Calculated properties

| Formula | Symmetry | Functional | Result |
|---|---|---|---|
| trigonal SrMgCu2Ga2 intermetallic | P-3m1 | optB88-vdW | volume of the unit cell (Z = 1) 118.4 Å³ |
| orthorhombic cesium palladium antimonide Cs3PdSb | Cmcm | r2SCAN+rVV10 | volume of the unit cell (Z = 4) 890.6 Å³ |
| Ti2GaO | R3m | vdW-DF3-opt1 | volume of the unit cell (hexagonal axes) 151.1 Å³; number of formula units Z 3 |
| rhombohedral strontium scandium niobium oxide SrSc2NbO6 | R32 | DFT (LDA) | volume of the unit cell (hexagonal axes) 362.1 Å³; number of atoms in the cell 30; volume per atom 12.07 Å³ |
| monoclinic hafnium nickel silicide Hf2NiSi2 | C2/m | DFT-r2SCAN | volume of the unit cell (Z = 4) 309.2 Å³; volume per atom 15.46 Å³ |
| PbZn3S4 | P-43m | PBEsol+D3(BJ) | volume of the unit cell 175.5 Å³; number of formula units Z 1 |
| B1 lanthanum monoselenide | - | BEEF-vdW | volume of the unit cell (8 atoms) 231.4 Å³ |
| rhombohedral magnesium selenide | R3m | r2SCAN-L | volume of the unit cell (hexagonal axes, 18 atoms) 466.7 Å³ |
| monoclinic MoPt5 intermetallic | Cm | DFT (LDA) | volume of the unit cell (Z = 2) 176.5 Å³ |
| tetragonal Ni4Be3Al intermetallic | P4/mmm | r2SCAN+rVV10 | volume of the unit cell (8 atoms) 75.76 Å³ |
| orthorhombic calcium lanthanum telluride CaLaTe2 | Pmmn | DFT-PBE | volume of the unit cell 266.2 Å³; number of formula units Z 2 |
| Zr15N16 | P-1 | DFT-PBEsol | volume of the unit cell 374.2 Å³; number of formula units Z 1 |
| Cu4In4Se5S3 | Imm2 | PET-MAD-S 1.6 (machine-learned potential) | volume of the unit cell 743.9 Å³; number of atoms in the cell 32 |
| Ca3Ti2O7 | Cmc21 | DFT-r2SCAN | volume of the unit cell 574.8 Å³; number of formula units Z 4; volume per atom 11.97 Å³ |
| monoclinic niobium triselenide | P21/m | r2SCAN0 | volume of the unit cell 536.9 Å³; number of atoms in the cell 24; volume per atom 22.37 Å³ |
| monoclinic zirconium dioxide | - | vdW-DF-cx | volume of the unit cell (Z = 4) 139.6 Å³ |
| orthorhombic bismuth vanadium oxide Bi2VO5 | Ama2 | r2SCAN+U | volume of the unit cell (Z = 12) 1346 Å³ |
| triclinic lithium nickel molybdenum oxide Li2Ni2MoO5 | P-1 | r2SCAN+U | volume of the unit cell 186.2 Å³; number of formula units Z 2 |
| LiAgGeS3 | P21 | DFT-PBE | volume of the unit cell (Z = 2) 262.3 Å³; volume per atom 21.86 Å³ |
| hexagonal SrPd2Al3 intermetallic | P6/mmm | HISS | volume of the unit cell (6 atoms) 113.1 Å³; volume per atom 18.86 Å³ |
| cubic PuAl3 intermetallic | Pm-3m | MACE-MPA-0 (machine-learned potential) | volume of the unit cell 77.94 Å³; number of formula units Z 1 |
| Hf4AgZnN2 | P-6m2 | DFT-r2SCAN | volume of the unit cell 126.4 Å³; number of atoms in the cell 8 |
| rhombohedral NbTaNaKO6 | R-3 | DFT-r2SCAN | volume of the unit cell (hexagonal axes, 60 atoms) 841.2 Å³ |
| Cd14TiTe16 | P-42m | r2SCAN+rVV10 | volume of the unit cell 1078 Å³; number of atoms in the cell 31 |
| tetragonal CaMgPt2Al intermetallic | I-4m2 | DFT-r2SCAN | volume of the unit cell 194.6 Å³; number of formula units Z 2 |
| cubic double perovskite TaScBa2O6 | - | DFT-PBE | volume of the unit cell (Z = 4) 572.6 Å³ |
| monoclinic TlLiP2O7 | P21 | DFT-r2SCAN | volume of the unit cell 287.5 Å³; number of atoms in the cell 22; volume per atom 13.07 Å³ |
| Al4N3As | Pmm2 | HSEsol | volume of the unit cell 99.27 Å³; number of formula units Z 1 |
| rhombohedral AlGa2B2As5 | R3m | PET-OMAD-S (machine-learned potential) | volume of the unit cell (hexagonal axes, 30 atoms) 567.9 Å³ |
| orthorhombic potassium aluminum phosphide K3AlP2 | Ibam | PBE0 | volume of the unit cell (Z = 4) 696.2 Å³ |
| monoclinic praseodymium gadolinium molybdenum oxide PrGd7Mo12O48 | Cm | DFT-r2SCAN | volume of the unit cell 2380 Å³; number of atoms in the cell 136 |
| orthorhombic titanium tin oxide TiSnO4 | Pmc21 | DFT-r2SCAN | volume of the unit cell 149.3 Å³; number of atoms in the cell 12 |